[GGA-PBEsol] orthorhombic tridymite (SiO2) (C2221), -3% uniaxial strain along [001]: energy relative to the unstrained structure = 1.956 meV/atom, longitudinal stress in uniaxial tension (+) or compression (−) = -1.475 GPa